DFT results

r2SCAN+U gives Ti<sub>25</sub>WO<sub>53</sub> (#5) a volume of the conventional unit cell of 1792 Å³ and a number of atoms in the cell of 158.

DFT (PBEsol) predicts that SrNiPtZn<sub>2</sub> (#63) has a cell volume of 362.1 Å³ and a number of formula units Z of 4.

PET-OMat-S (machine-learned potential) gives SrTiNi2Zn (Amm2) a volume of the conventional unit cell (10 atoms) of 188.4 Å³ and a volume per atom of 18.84 Å³.

hybrid DFT (HSE06) gives KNO2 (P21/c) a volume of the conventional unit cell (16 atoms) of 299.4 Å³.

DFT (r2SCAN) gives NaAgI2 (P4/mmm) a cell volume of 122.8 Å³ and a number of formula units Z of 1.

DFT (r2SCAN) predicts that CaPd<sub>3</sub>AlSi (#187) has a unit cell volume (Z = 1) of 104.2 Å³.

DFT (r2SCAN) predicts that BaMgMnBi<sub>2</sub> (#164) has a unit cell volume of 333.0 Å³ and a number of formula units Z of 2.

r2SCAN+rVV10 predicts that BiSc<sub>2</sub>Se<sub>5</sub> (#12) has a conventional cell volume (Z = 4) of 813.8 Å³.

DFT (r2SCAN) gives VMo3Ni2B4 (Pmm2) a conventional cell volume (10 atoms) of 99.90 Å³.

DFT (r2SCAN) gives Ce<sub>8</sub>Pt<sub>2</sub>ZrO<sub>20</sub> (#12) a volume of the conventional unit cell of 815.3 Å³ and a number of formula units Z of 2.

MACE-MPA-0 (machine-learned potential) predicts that Gd<sub>2</sub>Rh<sub>3</sub>Al (#166) has a volume of the conventional unit cell (hexagonal axes, Z = 3) of 331.6 Å³.

DFT (PBEsol) gives Ag2Cu2AlInGa2Se4Te4 (C2) a unit cell volume of 839.2 Å³, a number of atoms in the cell of 32 and a volume per atom of 26.22 Å³.

DFT (r2SCAN) gives Ag4CuS2 (R-3m) a unit cell volume (hexagonal axes, 21 atoms) of 383.4 Å³.

DFT (PBEsol) gives KLiCdO<sub>2</sub> (#156) a unit cell volume of 71.61 Å³, a number of formula units Z of 1 and a volume per atom of 14.32 Å³.

LAK gives MgZnGe<sub>2</sub>As<sub>4</sub> (#82) a volume of the unit cell of 394.7 Å³ and a number of formula units Z of 2.

MACE-MPA-0 (machine-learned potential) gives Ag<sub>5</sub>Sn<sub>2</sub> (#123) a unit cell volume (Z = 1) of 148.6 Å³.

r2SCAN+D3(BJ) predicts that P<sub>4</sub>Te<sub>3</sub> (#166) has a cell volume (hexagonal axes, 42 atoms) of 934.8 Å³ and a volume per atom of 22.26 Å³.

DFT (r2SCAN) gives VPt<sub>3</sub> (#221) a unit cell volume (4 atoms) of 59.23 Å³.

DFT (r2SCAN) gives Mg5Rh6Ge (Immm) a unit cell volume (24 atoms) of 346.6 Å³.

DFT (r2SCAN) predicts that RuGe<sub>2</sub> (#123) has a unit cell volume (3 atoms) of 48.33 Å³.

EAM (force field) gives B2 MoW a volume of the conventional unit cell of 31.80 Å³ and a number of formula units Z of 1.

DFT (r2SCAN) gives Zn<sub>2</sub>HgAsI<sub>3</sub> (#6) a cell volume of 243.9 Å³ and a number of formula units Z of 1.

SevenNet-0 (machine-learned potential) predicts that BeAg2GeO4 (I-4) has a cell volume V (Z = 2) of 195.3 Å³ and a volume per atom of 12.21 Å³.

PET-OMat-S (machine-learned potential) gives AsNbO<sub>4</sub> (#65) a cell volume V of 150.0 Å³ and a number of formula units Z of 2.

BLYP gives Na<sub>2</sub>CdSnS<sub>4</sub> (#5) a unit-cell volume of 464.6 Å³ and a number of atoms in the cell of 16.

r2SCAN+rVV10 gives Pr<sub>2</sub>H<sub>2</sub>I<sub>3</sub>Br (#156) a volume of the conventional unit cell (8 atoms) of 223.0 Å³.

Stillinger-Weber (force field) gives Cd2Zn3S4Se (R3m) a unit cell volume (hexagonal axes) of 671.1 Å³, a number of formula units Z of 3 and a volume per atom of 22.37 Å³.

DFT (PBEsol) predicts that Na<sub>2</sub>AgAlSb<sub>2</sub> (#115) has a cell volume of 146.9 Å³, a number of atoms in the cell of 6 and a volume per atom of 24.48 Å³.

DFT (r2SCAN) gives Ba<sub>2</sub>PdH<sub>4</sub> (#139) a unit cell volume (Z = 2) of 231.6 Å³.

r2SCAN+D4 predicts that ScPS4 (C2/m) has a unit cell volume of 546.5 Å³ and a number of formula units Z of 4.

rev-vdW-DF2 gives CsCl-type YZn a cell volume of 45.12 Å³ and a number of atoms in the cell of 2.

PBEsol+D3(BJ) predicts that Na<sub>2</sub>LiF<sub>3</sub> (#164) has a unit cell volume of 63.12 Å³ and a number of formula units Z of 1.